We ran r²SCAN on Nb₂Pd₈Ge [Immm] and found that its interband part of Im ε(ω) at a photon energy of 3 eV is 22 and its interband part of Im ε(ω) at a photon energy of 5 eV is 8.6. We ran r²SCAN on PdAuAl₂ [P4/mmm] and found that its interband part of Im ε(ω) at a photon energy of 3 eV is 10 and its interband part of Im ε(ω) at a photon energy of 5 eV is 4.8. When ScCo₂Al₁₀ [Cmcm] is calculated with r²SCAN, the interband part of Im ε(ω) at a photon energy of 3 eV is 24 and the interband part of Im ε(ω) at a photon energy of 5 eV is 9.2. We ran r2SCAN+rVV10 on ScTa₂S₆ [C2/m] and found that its interband part of Im ε(ω) at a photon energy of 0.5 eV is 5.3, its interband part of Im ε(ω) at a photon energy of 0.75 eV is 1.0, its interband part of Im ε(ω) at a photon energy of 1 eV is 1.9, its interband part of Im ε(ω) at a photon energy of 1.25 eV is 1.7, its interband part of Im ε(ω) at a photon energy of 1.5 eV is 2.3 and its interband part of Im ε(ω) at a photon energy of 2 eV is 7.1. When WPt14Cu [P4/mmm] is calculated with r²SCAN, the interband part of Im ε(ω) at a photon energy of 3 eV is 13 and the interband part of Im ε(ω) at a photon energy of 5 eV is 5.7. When V₃S₄ [C2/m] is calculated with r²SCAN, the interband part of Im ε(ω) at a photon energy of 3 eV is 7.7 and the interband part of Im ε(ω) at a photon energy of 5 eV is 8.7. When La8Bi3AsTe4 [R-3m] is calculated with r2SCAN+rVV10, the interband part of Im ε(ω) at a photon energy of 3 eV is 9.1 and the interband part of Im ε(ω) at a photon energy of 5 eV is 9.7. When Ca₃Au₂ [R3̄] is calculated with r²SCAN, the interband part of Im ε(ω) at a photon energy of 0.5 eV is 62, the interband part of Im ε(ω) at a photon energy of 0.75 eV is 40, the interband part of Im ε(ω) at a photon energy of 1 eV is 34, the interband part of Im ε(ω) at a photon energy of 1.25 eV is 26, the interband part of Im ε(ω) at a photon energy of 1.5 eV is 18 and the interband part of Im ε(ω) at a photon energy of 2 eV is 8.9.